Simulation summary

* Cd in a dilute Ag–Cd alloy at 750 °C and −1.5 GPa: PBEsol (remark: positive pressure is hydrostatic tension) ΔV<sub>rel</sub>(solute) 1.99 Å3, attempt frequency 1.95 THz
* Bi in Cu at 300 °C and −0.5 GPa: LDA (remark: positive pressure is hydrostatic tension) ΔV<sub>rel</sub>(solute) 15.4 Å3, attempt frequency 2.52 THz, impurity diffusion activation energy 1.44 eV, log10 solute diff. coeff. (cm2/s) -14.73